Q: What does r2SCAN + spin-orbit coupling give for cubic B1 Li1 Si1 [F-43m]?
A: The split-off energy Δ<sub>so</sub> is 0.013 eV, the valence-band spin splitting is 0.00 meV and the spin-splitting energy ΔE (CB) is 0.00 meV.